Computed values

Q: What does r²SCAN give for Al 2p core electrons in chalcopyrite copper aluminum disulfide (reference: aluminium, in space group 225)?
A: The binding energy with respect to the top of the valence band is 73.99 eV, the chemical shift of the core level is 1.29 eV, the core-level shift in the initial-state approximation is 0.25 eV and the final-state contribution to the core-level shift is 1.04 eV.

Q: What does r²SCAN give for the O 1s core level of La4Ga6O15 (space group Ima2) (reference: IrO2, in space group 136)?
A: The binding energy with respect to the top of the valence band is 528.45 eV, the chemical shift of the core level is -1.55 eV, the core-level shift in the initial-state approximation is -3.22 eV and the final-state contribution to the core-level shift is 1.67 eV.

Task: estimate the HSE result for Zn 2p3/2 core electrons in 2H-zinc selenide.
Answer: binding energy with respect to the top of the valence band 1018.24 eV

Q: What does HSE give for Se 3d5/2 core electrons in SrLaAsSe (space group R3m, #160)?
A: The binding energy with respect to the top of the valence band is 52.57 eV.

Task: estimate the r²SCAN result for As 3d core electrons in silver thioarsenate (space group Pmn2₁, #31) (reference: arsenic, in space group 166).
Answer: binding energy with respect to the top of the valence band 42.72 eV, chemical shift of the core level 1.02 eV, core-level shift in the initial-state approximation 0.67 eV and final-state contribution to the core-level shift 0.35 eV

Task: estimate the r²SCAN result for the Ti 2p core level of HfTiO4 (space group P-1) (reference: titanium, in space group 194).
Answer: binding energy with respect to the top of the valence band 455.22 eV, chemical shift of the core level 1.42 eV, core-level shift in the initial-state approximation -0.45 eV and final-state contribution to the core-level shift 1.87 eV

Q: What does HSE give for Ta 4f7/2 core electrons in M-type gadolinium tantalate (space group C2/c, #15)?
A: The binding energy with respect to the top of the valence band is 22.48 eV.

Task: estimate the HSE result for S 2p3/2 core electrons in CdZn₂S₃ (space group Cc, #9).
Answer: binding energy with respect to the top of the valence band 160.18 eV

Task: estimate the r²SCAN result for Te 3d core electrons in silver aluminum telluride (space group I4̄2d, #122) (reference: NiTe2, in space group 164).
Answer: binding energy with respect to the top of the valence band 572.52 eV, chemical shift of the core level -0.10 eV, core-level shift in the initial-state approximation -1.16 eV and final-state contribution to the core-level shift 1.06 eV

Task: estimate the r²SCAN result for O 1s core electrons in Ba₂ZnO₃ (space group C2/c, #15) (reference: IrO2, in space group 136).
Answer: binding energy with respect to the top of the valence band 527.77 eV, chemical shift of the core level -2.23 eV, core-level shift in the initial-state approximation -3.48 eV and final-state contribution to the core-level shift 1.25 eV

Q: What does HSE give for the Sb 3d5/2 core level of La3Cu3Sb4 (space group I-43d)?
A: The binding energy with respect to the top of the valence band is 524.53 eV.

Q: What does HSE give for the V 2p3/2 core level of SrNb2V2O11 (space group Cm)?
A: The binding energy with respect to the top of the valence band is 513.95 eV.

Task: estimate the r²SCAN result for Ba 3d core electrons in BaTiOF₄ (space group Pbcm, #57) (reference: barium, in space group 229).
Answer: binding energy with respect to the top of the valence band 777.73 eV, chemical shift of the core level -2.77 eV, core-level shift in the initial-state approximation -5.35 eV and final-state contribution to the core-level shift 2.57 eV

Task: estimate the HSE result for Bi 4f7/2 core electrons in La₃Au₃Bi₄ (space group I4̄3d, #220).
Answer: binding energy with respect to the top of the valence band 154.98 eV

Q: What does r²SCAN give for O 1s core electrons in Te₂SO₇ (space group Pmn2₁, #31) (reference: IrO2, in space group 136)?
A: The binding energy with respect to the top of the valence band is 529.40 eV, the chemical shift of the core level is -0.60 eV, the core-level shift in the initial-state approximation is -2.45 eV and the final-state contribution to the core-level shift is 1.85 eV.

Q: What does r²SCAN give for Ag 3d core electrons in AgSnO(AsO₄) (space group C2/c, #15) (reference: silver, in space group 225)?
A: The binding energy with respect to the top of the valence band is 366.62 eV, the chemical shift of the core level is -1.68 eV, the core-level shift in the initial-state approximation is -3.68 eV and the final-state contribution to the core-level shift is 2.00 eV.